First-principles data

Ti4GeC3 [P63/mmc] by DFT-r2SCAN → R(450 nm) 47 %, R(550 nm) 51 %, R(633 nm) 55 %, R(650 nm) 54 %
Sc$_{2}$CoGaC [P4/mmm] by DFT-r2SCAN → R(450 nm) 48 %, R(550 nm) 51 %, R(633 nm) 53 %, R(650 nm) 53 %